First-principles data

[r2SCAN+rVV10 with HSE06 band edges] GaS/Mo₀.₅W₀.₅Te₂ bilayer: E_c(GaS) - E_c(Mo₀.₅W₀.₅Te₂) = 0.0891 eV
[r2SCAN+rVV10] C6HN2OS4 (Fdd2): carbon 2p density of states at the Fermi energy per eV per carbon atom = 0.19, hydrogen 1s density of states at the Fermi energy per eV per hydrogen atom = 0.002, oxygen 2p density of states at the Fermi energy per eV per oxygen atom = 0.27, nitrogen 2p density of states at the Fermi energy per eV per nitrogen atom = 0.46, sulfur 3p density of states at the Fermi energy per eV per sulfur atom = 0.41